Computed values

Compound, Space group, Functional, Result
Ba3RhO5, P4/mbm, r²SCAN shifted to the HSE06 gap, "computed excess of the optical onset over the energy gap 0.03 eV; energy at which direct absorption first reaches 10 per micrometre 1.45 eV; linear absorption coefficient (direct transitions, 589 nm) 16 per μm; theoretical maximum power conversion efficiency of a 0.5 μm thick solar cell from direct absorption 32.1 %"
Ba5InSe6, C2/m, r²SCAN+rVV10 shifted to the HSE06 gap, "computed excess of the optical onset over the energy gap 0.06 eV; energy at which direct absorption first reaches 10 per micrometre 0.65 eV; linear absorption coefficient (direct transitions, 589 nm) 9.8 per μm; theoretical maximum power conversion efficiency of a 0.5 μm thick solar cell from direct absorption 7.8 %"
SrPTe3, P21/c, r²SCAN+rVV10 shifted to the HSE06 gap, "computed excess of the optical onset over the energy gap 0.14 eV; energy at which direct absorption first reaches 10 per micrometre 2.21 eV; linear absorption coefficient (direct transitions, 589 nm) 6.7 per μm; theoretical maximum power conversion efficiency of a 0.5 μm thick solar cell from direct absorption 21.3 %"
Eu2GeRuO8, P1, r²SCAN shifted to the HSE06 gap, "computed excess of the optical onset over the energy gap 0.21 eV; energy at which direct absorption first reaches 10 per micrometre 2.42 eV; linear absorption coefficient (direct transitions, 589 nm) 0.00 per μm; theoretical maximum power conversion efficiency of a 0.5 μm thick solar cell from direct absorption 13.2 %"
K2Fe2Cl7, C2/m, r²SCAN+U+rVV10 shifted to the HSE06 gap, "computed excess of the optical onset over the energy gap 0.02 eV; energy at which direct absorption first reaches 10 per micrometre 1.29 eV; linear absorption coefficient (direct transitions, 589 nm) 0.00 per μm"
La3BiO3, C2/m, r²SCAN shifted to the HSE06 gap, computed excess of the optical onset over the energy gap 0.26 eV; energy at which direct absorption first reaches 10 per micrometre 1.67 eV; theoretical maximum power conversion efficiency of a 0.5 μm thick solar cell from direct absorption 25.2 %
Tl2SiSe3, P-1, r²SCAN+rVV10 shifted to the HSE06 gap, "computed excess of the optical onset over the energy gap 0.36 eV; energy at which direct absorption first reaches 10 per micrometre 2.72 eV; linear absorption coefficient (direct transitions, 589 nm) 0.00 per μm; theoretical maximum power conversion efficiency of a 0.5 μm thick solar cell from direct absorption 13.0 %"
K2InTiBr6, P-1, r²SCAN+U+rVV10 shifted to the HSE06 gap, "computed excess of the optical onset over the energy gap 0.07 eV; energy at which direct absorption first reaches 10 per micrometre 2.50 eV; linear absorption coefficient (direct transitions, 589 nm) 0.00 per μm; theoretical maximum power conversion efficiency of a 0.5 μm thick solar cell from direct absorption 13.9 %"